Simulation summary

Q: What does r2SCAN with HSE06 band edges give for Si vacancy in ZrSi2O6 (C2/c) (in the growth that favours it most) (remark: further charges may be stable)?
A: The formation energy at the VBM for charge state -2 is 12.41 eV, the formation energy at the VBM for charge state -3 is 17.03 eV and the formation energy at the VBM for charge state -4 is 21.50 eV.

Task: estimate the r2SCAN with HSE06 band edges result for Mg on the La site (Mg(La)) in La₂MgNiO₆ (R-3) (growth conditions most conducive to defect formation).
Answer: formation energy at the VBM for charge state +1 2.75 eV and formation energy at the VBM for charge state -1 4.01 eV